DFT results

According to DFT (r2SCAN), ZrTi2Pt4Sb4 [I-42m] has an ε(0) of 20.8.

At the DFT (r2SCAN) level, Hf3O3N2 [Cmcm] shows an ε(0) of 16.8.

According to r2SCAN and r2SCAN+rVV10, ordered W0.75Mo0.25Te2 [No. 187] has an ε(0) of 15.5.

At the DFT (PBEsol) level, TlCsSe [No. 129] (remark: doubtful) shows an ε(0) of 14.1.

In the lab, AlBiO3 (rhombohedral, R3c) shows a static permittivity of 94.2 (ceramic, 298 K). At the DFT (r2SCAN) level, AlBiO3 [No. 160] shows an ε(0) of 36.2.

According to r2SCAN and r2SCAN+rVV10, BaC2S2O6F6 [No. 15] has an ε(0) of 4.3.

According to r2SCAN and HSE06, VKP2S7 [No. 5] has an ε(0) of 11.6.

According to DFT (PBEsol), CdZnMg2Se4 [No. 82] has an ε(0) of 8.7.